Calculated properties

compound  space group  system  method  Λ<sub>median</sub> of heat-carrying phonons [nm]  median v<sub>g</sub> of heat-carrying phonons [km/s]  median heat-carrier lifetime [ps]
O3-NaO<sub>2</sub>Sc  R-3m, #166  T = 600 K  r²SCAN  6.1  4.3  1.4